Task: estimate the r2SCAN + spin-orbit coupling result for holes in Cu2SiSe3 (Cc) (remark: The undoped crystal's own electrons and holes change the coefficient by 10 μV/K or more up to 10¹⁸ per cm³ at 600 K and up to 10¹⁹ at 900 K, and the second set's often at heavier doping and lower temperature too. Those values, of which some even have their sign reversed, hang on the gap, and on giving electrons and holes the same relaxation time. r2SCAN usually makes a gap too narrow. HSE06 gives these bands a gap of 1.37 eV).
Answer: highest power factor over relaxation time (300 K) 15 ×10¹⁰ W/(m K² s), highest power factor over relaxation time (600 K) 36 ×10¹⁰ W/(m K² s) and highest power factor over relaxation time (900 K) 51 ×10¹⁰ W/(m K² s)

Task: estimate the r2SCAN result for tetragonal Ir2Ti (I4_1/amd).
Answer: volume 14.6 Å³ per atom

Task: estimate the r2SCAN result for ScTi2B6 (R-3m).
Answer: density 4.22 g/cm³, energy above competing phases 13 meV/atom, cohesive energy 6.63 eV/atom and states at Fermi level 0.21 per eV per atom

Q: What does HSE06 give for Cd on Ga's site next to interstitial Be in wurtzite GaN (P63mc)?
A: The binding energy (positive if they attract) (Cd_Ga(-1) + Be_i(+2) → Cd_Ga–Be_i(+1)) is 1.37 eV.